Computed values

* Rb₂TiSi₃O₉ [P6₃/m, #176]: r²SCAN+SOC spin splitting ΔEVB 0.00 meV, valence-band spin-splitting coefficient α 0.00 eV Å, SOC-induced conduction-band spin splitting 0.00 meV, spin-splitting strength α in the conduction band 0.00 eV Å